r2SCAN meta-GGA predicts that L10 CoPt (P4/mmm, no. 123) has a net magnetic moment of 2.46 μB per formula unit.

r²SCAN+rVV10 gives BiSc3Te2 (Cmcm, no. 63) a net magnetic moment of 0.00 μB per formula unit.